With HSE06, we obtain for YRhP [#109] a mean atomic volume of 18.3 Å³/atom.
Calculations on Y3RhSe2 [#71] with r2SCAN yield an electric field gradient Vzz at Rh of -11.9 ×10²¹ V/m², a Rh quadrupolar asymmetry parameter ηQ of 0.17, an electric field gradient Vzz at Se of 2.62 ×10²¹ V/m² and a Se quadrupolar asymmetry parameter ηQ of 0.06.